Calculated properties

| compound | space group | system | theory | remark | result |
|---|---|---|---|---|---|
| C8H12Cu2O8P2 | P2_1/c, no. 14 | - | HSE | - | largest magnitude of the magnetisation integrated over one Cu-centred atomic sphere 0.77 μ_B |
| intermetallic NbRuCu | I4mm, no. 107 | - | r2SCAN+SOC | - | D(E) averaged from about 0.2 eV below to about 0.2 eV above E_F 0.615 states/eV per atom; average v_F 2.095 10⁵ m/s |
| Ag3PdF7 | Cm | - | r²SCAN | - | max. phonon frequency 578 cm-1; highest LO phonon frequency at Γ 578 cm-1; centroid of the phonon DOS 220 cm-1; θ_D (from mean phonon frequency) 422 K; max. phononic bandgap width 98 cm-1; E_ZPE 40.9 meV/atom |
| Pd8BBi2 | C2/m, no. 12 | - | r²SCAN | - | D_calc 11.6 g/cc |
| hafnium manganese silicide (HfMn2Si2) | I4/mmm, no. 139 | - | GGA-PBEsol | - | plasma frequency of the majority-spin carriers 3.4 eV; majority-spin density of states at the Fermi level 0.22 per eV per atom; majority-spin electron–phonon coupling constant λ 0.22; transport EPC parameter in the majority spin channel 0.24; ħω_p (minority spin) 2.2 eV; minority-spin electronic density of states N_↓(E_F) 0.16 per eV per atom |
| potassium chromium oxide (KCrO2) | P6_3/mmc, no. 194 | - | r2SCAN+U | - | ∂E_g/∂p 10.8 meV/GPa; calculated band gap volume deformation potential -1.39 eV; calculated direct-gap volume deformation potential a_V -1.50 eV; d ln M/d ln V 0.20; bulk modulus −V(∂P/∂V) 128 GPa |
| Li3AgBr3I | Cm | - | RS-DDH | - | calculated electronic band gap 5.54 eV |
| sodium platinum hydride (Na2PtH6) | Fm-3m, no. 225 | missing sodium atom | r2SCAN with HSE06 band edges | further charges may be stable | E_ZPL (electron capture, initial charge 0) 2.58 eV; structural relaxation energy after a defect of charge 0 captures an electron 2.38 eV; mean phonon energy E_ph for capture of an electron by the 0 charge state 59 meV; HR factor S, lower limit (e⁻ capture, charge state 0) 40.5; classical barrier height E_b for radiationless electron capture at defect charge 0 0.00 eV |
| Ti4Co6Rh2In3Ga | R-3m, no. 166 | - | r²SCAN | - | ΔE_f -0.43 eV per atom |
| magnesium iron indium oxide (MgFeInO4) | Imma, no. 74 | T = 300 K | r2SCAN+U | - | phonon thermal conductivity 20 W m⁻¹ K⁻¹; κ_lat without phonon-isotope scattering 20 W m⁻¹ K⁻¹; phonon thermal conductivity κ_ph in grains of size 100 nm 8.6 W m⁻¹ K⁻¹; thermal diffusivity α (lattice only) 7.1 mm²/s; constant-volume heat capacity 2.76 MJ/(m³ K); heat-capacity-weighted anharmonic phonon linewidth as a percentage of frequency 1.1 |
| Ba3Cu2Au4 | C2/m | - | r²SCAN | - | number of 5p electrons per barium atom in filled states 6.0; occupied Ba 5p band center relative to the Fermi level -14.02 eV; number of 3d electrons per copper atom in filled states 9.9; occupied Cu 3d band center relative to the Fermi level -2.60 eV; number of 5d electrons per gold atom in filled states 9.8; occupied Au 5d band center relative to the Fermi level -4.70 eV |
| Rb6AuBr3Cl2 | C2/m | - | r2SCAN+rVV10 | - | number of 4p electrons per rubidium atom in filled states 6.0; mean energy of the filled rubidium 4p states measured from the valence band edge -9.67 eV; number of 5d electrons per gold atom in filled states 10; mean energy of the filled gold 5d states measured from the valence band edge -1.05 eV; number of 4p electrons per bromine atom in filled states 5.8; mean energy of the filled bromine 4p states measured from the valence band edge -1.35 eV |
| KV2O4(SeO3) | Pnma | - | r2SCAN+U | - | n-type DOS effective mass 5.9 m_0; effective density of states in the conduction band at 300 K 3.6e+20 cm⁻³; ΔE to next CB (same spin) 0.00 eV; hole density-of-states effective mass 24 m_0; effective density of states at the valence band edge at 300 K 2.9e+21 cm⁻³; energy separation to the next valence band of the same spin 0.00 eV |
| BiRhSe | P213 | Sb on Se's site, in the growth that favours it most | r2SCAN with HSE06 band edges | - | E_form at the VBM (q = 0) 1.09 eV; E_form at the VBM (q = -1) 1.09 eV |
| yttrium copper indium oxide (YCu2InO4) | P-3m1, no. 164 | - | r²SCAN | - | modulus of rigidity (G) 36.0 GPa; Young's modulus 99.0 GPa; ν 0.37; D_calc 5.64 g/cc; bulk modulus −V(∂P/∂V) 126 GPa; elastic anisotropy (universal index) 3.0 |
| SbAtBr2 | C2/m | - | r2SCAN+rVV10 shifted to the HSE06 gap | - | calculated absorption edge offset above E_g 0.07 eV; E_onset (direct absorption, α = 10/μm) 2.68 eV; coefficient of direct absorption for 589 nm light 0.00 per μm; photovoltaic efficiency limit of a 0.5 μm film from direct optical transitions 16.4 % |
| cesium titanium chloride (CsTi2Cl7) | P2/c, no. 13 | - | r2SCAN+U+rVV10 | - | average partial charge on cesium by Bader partitioning 0.89 e; average partial charge on titanium by Bader partitioning 1.91 e; average partial charge on chlorine by Bader partitioning -0.67 e |
| HfTiP | P-62m | - | GGA-PBEsol | - | lowest zone-center optical phonon frequency (negative if imaginary) 115.1 cm-1; ab-plane electron-phonon resistivity at 300 K 85.49 micro-ohm cm; e-ph resistivity at 300 K (I ∥ c) 109.2 micro-ohm cm; EPC constant λ 0.391; electronic MFP λ_e (T = 300 K) 3.191 nm |
| intermetallic SrPdIn2 | Cmcm, no. 63 | - | r²SCAN | - | ε_2^inter(0.5 eV) 37; ε_2^inter(0.75 eV) 32; ε_2^inter(1 eV) 32; ε_2^inter(1.25 eV) 28; ε_2^inter(1.5 eV) 18; ε_2^inter(2 eV) 14 |
| terbium tin germanide (TbSnGe) | Cmcm, no. 63 | - | r²SCAN | - | ε_2^inter(3 eV) 16; ε_2^inter(5 eV) 9.7 |
| alpha-CaF2 | - | yttrium incorporated on the calcium sublattice | r²SCAN | the host may rearrange around Y_Ca(-1) | transition level ε(-/+) measured from the VBM 7.65 eV |
| scandium cobalt germanide (ScCo4Ge2) | P4_2/mnm, no. 136 | - | r2SCAN with spin–orbit coupling | - | orbital moment per Co atom (M ∥ c) 0.079 μ_B; orbital magnetic moment of cobalt with spins along the a axis 0.059 μ_B |
| yttrium indium sulfide (Y3InS) | Cmcm, no. 63 | selenium incorporated on the sulfur sublattice, on 1 of 6 sublattice sites | DFT-LDA | - | D(E) averaged from about 0.4 eV below to about 0.4 eV above E_F 0.797 states/eV per atom |
| Cs2HgSiTe4 | I-42m, no. 121 | - | r2SCANh | without LO-TO splitting | ω_max(Γ) 350 cm-1 |
| SrMgZn2Ga | I4mm | - | r²SCAN | - | ΔE_f -0.23 eV per atom |
| orthorhombic CrVO4 | Cmcm | - | r2SCAN+U | - | thermal expansion coefficient along the a axis at 300 K 3.1 10⁻⁶/K; coefficient of linear thermal expansion (CLTE) parallel to b at 300 K 4.0 10⁻⁶/K; c-axis CTE at 300 K 6.5 10⁻⁶/K |
| cesium silver telluride (CsAgTe) | Pmma, no. 51 | - | r2SCAN+rVV10 | - | ΔE_f -0.73 eV per atom |
| intermetallic La2MgAg4Ga3 | P-4m2, no. 115 | - | r²SCAN | - | volume 21.7 Å³ per atom |
| yttrium aluminum oxide (Y4Al2O) | I4/mmm, no. 139 | - | r²SCAN | - | magnetic moment 0.00 Bohr magnetons per atom |
| Ti4Si3Pt | Cmmm, no. 65 | lattice parameters set to Ti4Si3Ge values | optB88-vdW | - | D(E) averaged from about 0.2 eV below to about 0.2 eV above E_F 0.990 states/eV per atom |
| palladium selenide (Pd7Se4) | P2_12_12, no. 18 | (001) surface plane | r²SCAN | - | r²SCAN adsorption energy of H -0.26 eV; r²SCAN adsorption energy of S -0.61 eV; r2SCAN-calculated ΔΔE_ads(H − S) 0.35 eV |
| AgCuIn2Sn2S8 | Imm2, no. 44 | electron carriers | HSE06 with spin–orbit coupling | - | largest ratio of power factor to scattering time at 300 K with a thermopower of at least 100 μV/K in magnitude 1.8 ×10¹⁰ W/(m K² s); largest ratio of power factor to scattering time at 600 K with a thermopower of at least 100 μV/K in magnitude 12 ×10¹⁰ W/(m K² s) |